DFT results

We ran r2SCAN on CaRhIn4 (space group Pmma) and found that its principal component of the electric field gradient at the calcium site is -2.25 ×10²¹ V/m², its EFG asymmetry (Ca) is 0.69, its Ca NQCC (absolute value) is 2.22 MHz and its highest ν_NQR(Ca) is 0.452 MHz.